DFT-r2SCAN run on alpha-Al2O3 [R-3c], Y on Al's site next to interstitial O finished: metastable acceptor ionization energy (0/1-) = 3.25 eV
DFT-HSE06 run on baddeleyite-type hafnium(IV) oxide, La atom occupying a Hf lattice site next to a Sc atom occupying a Hf lattice site (remark: the host may rearrange around La_Hf–Sc_Hf(0)) finished: metastable acceptor ionization energy (0/1-) = 1.38 eV, metastable acceptor level (0/1-) below E_c = 4.30 eV
DFT-HSE06 run on monoclinic zirconium(IV) oxide, Mg atom occupying a Zr lattice site next to a Si atom occupying a Zr lattice site finished: metastable double acceptor level (1-/2-) above E_v = 1.29 eV, metastable double acceptor level (1-/2-) below E_c = 3.91 eV
DFT-HSE06 run on hafnium zirconate (HfZrO4) [Pc, #7], O interstitial, atomically ordered alloy (remark: the host may rearrange around O_i(+2)) finished: metastable double donor level (2+/1+) above E_v = 1.08 eV, metastable double donor level (2+/1+) below E_c = 4.50 eV